Calculated properties

r²SCAN+rVV10 gives Ag3SbTe4 (C2/m) a conventional cell volume (Z = 2) of 418.7 Å³.

r²SCAN+U+rVV10 predicts that Mn2FeO6 (P-31m) has a conventional cell volume of 93.24 Å³ and a number of atoms in the cell of 9.

MACE-MPA-0 (machine-learned potential) predicts that TaNbN2 (Pmma) has a conventional cell volume of 86.65 Å³ and a number of formula units Z of 2.

HSE06+D3 predicts that lunar caustic (P212121) has a conventional cell volume of 267.8 Å³ and a number of atoms in the cell of 20.